DFT results

## Ag3NpS4 (space group P2/c)
r2SCAN meta-GGA results
hull distance: 39 meV per atom
cohesive energy Ec: 3.85 eV atom⁻¹
total density of states (TDOS) at EF: 0.43 per eV per atom
bare Sommerfeld coefficient: 8.16 mJ/(mol K²)
density: 7.04 g/cm^3
ΔEf with SOC: -0.742 eV atom⁻¹

## BaSrAu10 (space group Pmmm)
r2SCAN meta-GGA results
hull distance: 0.0 meV per atom
cohesive energy Ec: 3.66 eV atom⁻¹
total density of states (TDOS) at EF: 0.38 per eV per atom
bare Sommerfeld coefficient: 10.7 mJ/(mol K²)
density: 13.95 g/cm^3
ΔEf with SOC: -0.491 eV atom⁻¹